r2SCAN run on AlB2-type NbB2 finished: volume of the unit cell (3 atoms) = 28.04 Å³
r2SCAN run on orthorhombic Ni6Co2LaCaB2 in Cmmm finished: volume of the unit cell (Z = 2) = 306.0 Å³
PBE run on tetragonal BeLiPO4 in I-4 finished: volume of the unit cell = 141.8 Å³, number of formula units Z = 2
r2SCAN run on rhombohedral Cd4MgSe3Te2 in R3m finished: volume of the unit cell (hexagonal axes, 30 atoms) = 925.9 Å³
r2SCAN run on trigonal Ti2ZrC in P-3m1 finished: volume of the unit cell (Z = 1) = 62.84 Å³
r2SCAN+rVV10 run on Sc5BiSb4 in Immm finished: volume of the unit cell = 509.4 Å³, number of formula units Z = 2
PBE run on GaAl6BSb8 in P-42m finished: volume of the unit cell (Z = 1) = 457.2 Å³
PBEsol run on trigonal Al3CuNiPt in P3m1 finished: volume of the unit cell = 77.97 Å³, number of atoms in the cell = 6
r2SCAN run on tetragonal AlLuCaO4 in P4/nmm finished: volume of the unit cell = 161.8 Å³, number of formula units Z = 2, volume per atom = 11.56 Å³
r2SCAN run on hexagonal V3CuCa2Ba3O13 in P63/m finished: volume of the unit cell = 691.7 Å³, number of atoms in the cell = 44
r2SCAN run on HfTa2Co2CuInSn2 in P3m1 finished: volume of the unit cell (9 atoms) = 161.6 Å³
PET-OMat-S (machine-learned potential) run on Mo5W in Cmmm finished: volume of the unit cell = 190.2 Å³, number of formula units Z = 2